formula, space group, functional, result
La4Rh2Ag, No. 9, DFT-r2SCAN, mean Bader basin volume (La) 25.1 Å³; mean Bader basin volume (Rh) 30.5 Å³; mean Bader basin volume (Ag) 30.6 Å³
Na3Mn3CrS8, No. 166, DFT-r2SCAN, mean Bader basin volume (Na) 9.3 Å³; mean Bader basin volume (Mn) 9.7 Å³; mean Bader basin volume (Cr) 9.6 Å³; mean Bader basin volume (S) 27.3 Å³
C8H11N5O3, No. 2, r2SCAN+rVV10, mean Bader basin volume (C) 7.0 Å³; mean Bader basin volume (H) 4.9 Å³; mean Bader basin volume (O) 17.1 Å³; mean Bader basin volume (N) 13.6 Å³
La8P4Se3, No. 12, r2SCAN+rVV10, mean Bader basin volume (La) 25.7 Å³; mean Bader basin volume (P) 32.9 Å³; mean Bader basin volume (Se) 32.8 Å³
WPdPt2, No. 123, DFT-r2SCAN, mean Bader basin volume (W) 12.7 Å³; mean Bader basin volume (Pd) 14.9 Å³; mean Bader basin volume (Pt) 16.6 Å³
Sc4CuGaO, Cmcm, DFT-r2SCAN, mean Bader basin volume (Sc) 12.3 Å³; mean Bader basin volume (Cu) 30.2 Å³; mean Bader basin volume (Ga) 32.7 Å³; mean Bader basin volume (O) 11.9 Å³
Sr2Rh3PtGa4, No. 115, DFT-r2SCAN, mean Bader basin volume (Sr) 17.6 Å³; mean Bader basin volume (Rh) 22.9 Å³; mean Bader basin volume (Pt) 23.8 Å³; mean Bader basin volume (Ga) 15.7 Å³
Li3TbBi2, No. 164, DFT-r2SCAN, mean Bader basin volume (Li) 3.9 Å³; mean Bader basin volume (Tb) 20.1 Å³; mean Bader basin volume (Bi) 52.2 Å³
Ni2Al9, No. 14, DFT-r2SCAN, mean Bader basin volume (Ni) 29.7 Å³; mean Bader basin volume (Al) 11.6 Å³
Fr5HBr4, I4/mmm, r2SCAN+rVV10, mean Bader basin volume (Fr) 47.5 Å³; mean Bader basin volume (H) 28.8 Å³; mean Bader basin volume (Br) 47.5 Å³
YAgIn, No. 194, DFT-r2SCAN, mean Bader basin volume (Y) 17.2 Å³; mean Bader basin volume (Ag) 26.0 Å³; mean Bader basin volume (In) 27.3 Å³
ZrBe5, No. 191, DFT-r2SCAN, mean Bader basin volume (Zr) 14.4 Å³; mean Bader basin volume (Be) 9.6 Å³
InGaCl3, No. 14, r2SCAN+rVV10, mean Bader basin volume (In) 30.1 Å³; mean Bader basin volume (Ga) 14.7 Å³; mean Bader basin volume (Cl) 32.8 Å³
RbKAs2O6, No. 15, DFT-r2SCAN, mean Bader basin volume (Rb) 25.1 Å³; mean Bader basin volume (K) 18.8 Å³; mean Bader basin volume (As) 8.6 Å³; mean Bader basin volume (O) 17.7 Å³
CuCoCrO4, No. 91, r2SCAN+U, mean Bader basin volume (Cu) 10.5 Å³; mean Bader basin volume (Co) 7.2 Å³; mean Bader basin volume (Cr) 7.5 Å³; mean Bader basin volume (O) 10.6 Å³
LaYRu, P-62m, DFT-r2SCAN, mean Bader basin volume (La) 24.8 Å³; mean Bader basin volume (Y) 17.9 Å³; mean Bader basin volume (Ru) 33.9 Å³
SrRu2Si2, No. 70, DFT-r2SCAN, mean Bader basin volume (Sr) 18.6 Å³; mean Bader basin volume (Ru) 23.3 Å³; mean Bader basin volume (Si) 15.7 Å³
Sr2PdPt3Ge4, No. 115, DFT-r2SCAN, mean Bader basin volume (Sr) 17.7 Å³; mean Bader basin volume (Pd) 20.2 Å³; mean Bader basin volume (Pt) 24.6 Å³; mean Bader basin volume (Ge) 16.9 Å³
CaMg2In3, No. 194, DFT-r2SCAN, mean Bader basin volume (Ca) 15.5 Å³; mean Bader basin volume (Mg) 10.1 Å³; mean Bader basin volume (In) 38.4 Å³
Cs2Hg6S7, P42nm, r2SCAN+rVV10, mean Bader basin volume (Cs) 35.3 Å³; mean Bader basin volume (Hg) 25.2 Å³; mean Bader basin volume (S) 26.8 Å³
In3SnBr5, P212121, r2SCAN+rVV10, mean Bader basin volume (In) 28.5 Å³; mean Bader basin volume (Sn) 24.2 Å³; mean Bader basin volume (Br) 34.7 Å³
TmNi2Al3, No. 191, DFT-r2SCAN, mean Bader basin volume (Tm) 15.5 Å³; mean Bader basin volume (Ni) 23.1 Å³; mean Bader basin volume (Al) 10.1 Å³
ZnSc2Te4 spinel, -, r2SCAN+rVV10, mean Bader basin volume (Zn) 17.1 Å³; mean Bader basin volume (Sc) 11.7 Å³; mean Bader basin volume (Te) 41.6 Å³
Sc2PtAu, No. 225, DFT-r2SCAN, mean Bader basin volume (Sc) 10.5 Å³; mean Bader basin volume (Pt) 27.3 Å³; mean Bader basin volume (Au) 25.8 Å³
PbMgCdF6, P-31c, DFT-r2SCAN, mean Bader basin volume (Pb) 22.4 Å³; mean Bader basin volume (Mg) 4.5 Å³; mean Bader basin volume (Cd) 14.7 Å³; mean Bader basin volume (F) 15.9 Å³
CuAg2Au, No. 99, DFT-r2SCAN, mean Bader basin volume (Cu) 11.7 Å³; mean Bader basin volume (Ag) 16.7 Å³; mean Bader basin volume (Au) 18.6 Å³
BiCu6S6, No. 8, DFT-r2SCAN, mean Bader basin volume (Bi) 20.6 Å³; mean Bader basin volume (Cu) 13.3 Å³; mean Bader basin volume (S) 23.3 Å³
K4FeP2S8, No. 2, r2SCAN+rVV10, mean Bader basin volume (K) 21.5 Å³; mean Bader basin volume (Fe) 14.5 Å³; mean Bader basin volume (P) 10.6 Å³; mean Bader basin volume (S) 32.3 Å³
Rb5GaCl6, C2/m, r2SCAN+rVV10, mean Bader basin volume (Rb) 28.5 Å³; mean Bader basin volume (Ga) 26.5 Å³; mean Bader basin volume (Cl) 38.3 Å³
La2IrPt, P-3m1, DFT-r2SCAN, mean Bader basin volume (La) 22.7 Å³; mean Bader basin volume (Ir) 28.8 Å³; mean Bader basin volume (Pt) 29.4 Å³
BaRuZn3, No. 221, DFT-r2SCAN, mean Bader basin volume (Ba) 27.6 Å³; mean Bader basin volume (Ru) 23.2 Å³; mean Bader basin volume (Zn) 21.5 Å³
La3P2Se, No. 164, r2SCAN+rVV10, mean Bader basin volume (La) 22.7 Å³; mean Bader basin volume (P) 32.4 Å³; mean Bader basin volume (Se) 34.1 Å³